{"compound": "Nb₂TeSe₅", "space_group": "Pm", "method": "r2SCAN+D3(BJ)", "conventional cell volume [Å³]": 177.6, "number of atoms in the cell": 8}
{"compound": "SrAl₂SnS₆", "space_group": "C2/c", "method": "r2SCAN+rVV10", "conventional cell volume (Z = 4) [Å³]": 901.2}